Crystal; Space group; Theory; Remark; Result
Sr4Zr3TiO12; No. 2; DFT-r2SCAN; -; "bandgap pressure coefficient α_P 22.0 meV/GPa; calculated volume deformation potential of the band gap a_V -3.62 eV; bulk modulus 165 GPa"
Cu2CdGeTe3S; No. 8; r2SCAN+rVV10; -; "bandgap pressure coefficient α_P 21.4 meV/GPa; calculated volume deformation potential of the band gap a_V -1.27 eV; calculated change in the smallest direct energy gap per unit volumetric strain -2.99 eV; bulk modulus 59.3 GPa"
CaAg2CrF8; P2/m; r2SCAN+U; -; "bandgap pressure coefficient α_P -16.1 meV/GPa; calculated volume deformation potential of the band gap a_V 0.30 eV; calculated change in the smallest direct energy gap per unit volumetric strain 0.59 eV; d(log moment)/d(log volume) 0.05; bulk modulus 18.4 GPa"
Ag3TaSe2S2; Cmm2; r2SCAN+rVV10; -; "bandgap pressure coefficient α_P 35.6 meV/GPa; calculated volume deformation potential of the band gap a_V -0.89 eV; calculated change in the smallest direct energy gap per unit volumetric strain 1.03 eV; bulk modulus 25.0 GPa"
Ba4SrAu2O8; I4/mmm; DFT-r2SCAN; -; "bandgap pressure coefficient α_P -4.0 meV/GPa; calculated volume deformation potential of the band gap a_V 0.36 eV; calculated change in the smallest direct energy gap per unit volumetric strain 0.36 eV; bulk modulus 88.9 GPa"
Ag2Zn(CO3)2; No. 148; DFT-r2SCAN; -; "bandgap pressure coefficient α_P 27.1 meV/GPa; calculated volume deformation potential of the band gap a_V -2.56 eV; calculated change in the smallest direct energy gap per unit volumetric strain -1.74 eV; bulk modulus 94.5 GPa"
Dion–Jacobson RbPrNb2O7; No. 74; DFT-r2SCAN; 4f levels left out; "bandgap pressure coefficient α_P 15.8 meV/GPa; calculated volume deformation potential of the band gap a_V -1.24 eV; calculated change in the smallest direct energy gap per unit volumetric strain -1.91 eV; bulk modulus 78.4 GPa"
SbPS4 (antimony thiophosphate); No. 11; r2SCAN+rVV10; -; "bandgap pressure coefficient α_P -127 meV/GPa; calculated volume deformation potential of the band gap a_V 2.32 eV; calculated change in the smallest direct energy gap per unit volumetric strain 1.91 eV; bulk modulus 18.3 GPa"
SrTaF7; No. 11; DFT-r2SCAN; -; "bandgap pressure coefficient α_P 1.8 meV/GPa; calculated volume deformation potential of the band gap a_V -0.11 eV; calculated change in the smallest direct energy gap per unit volumetric strain -0.33 eV; bulk modulus 58.6 GPa"
Sr3N2 (tristrontium dinitride); No. 206; DFT-r2SCAN; -; "bandgap pressure coefficient α_P 20.4 meV/GPa; calculated volume deformation potential of the band gap a_V -1.12 eV; calculated change in the smallest direct energy gap per unit volumetric strain -1.12 eV; bulk modulus 54.9 GPa"
NaBaB5O9; No. 14; DFT-r2SCAN; -; "bandgap pressure coefficient α_P 137 meV/GPa; calculated volume deformation potential of the band gap a_V -4.17 eV; bulk modulus 30.3 GPa"
SrNiIrO6; P312; r2SCAN+U; -; "bandgap pressure coefficient α_P -4.3 meV/GPa; calculated volume deformation potential of the band gap a_V 0.46 eV; calculated change in the smallest direct energy gap per unit volumetric strain 0.28 eV; d(log moment)/d(log volume) 0.15; bulk modulus 106 GPa"